First-principles data

| compound | space group | theory | result |
|---|---|---|---|
| ZnS | P6_3mc, No. 186 | DFT (r2SCAN) | unit cell volume (32 atoms) 625.7 Å³ |
| Ba2P | R-3m, No. 166 | r²SCAN+rVV10 | unit cell volume (hexagonal axes, Z = 3) 449.7 Å³ |